HfTaC2 [I4_1/amd, #141] | r²SCAN | plasma frequency anisotropy ωp,mid/ωp,max along the principal axes: 1 | flat-surface solar absorptance: 44 % | visible light transmittance of a film 10 nm thick: 59 % | plasmonic quality factor −ε1/ε2 at 633 nm: 0.09 | spectral reflectance at 633 nm: 34 % | difference in reflectivity between polarization directions at a wavelength of 633 nm: 10 points
Ba8ZrNb19O36 [P4/mmm, #123] | r²SCAN | plasma frequency anisotropy ωp,mid/ωp,max along the principal axes: 1 | flat-surface solar absorptance: 64 % | visible light transmittance of a film 10 nm thick: 48 % | plasmonic quality factor −ε1/ε2 at 633 nm: 0.00 | spectral reflectance at 633 nm: 35 % | difference in reflectivity between polarization directions at a wavelength of 633 nm: 8 points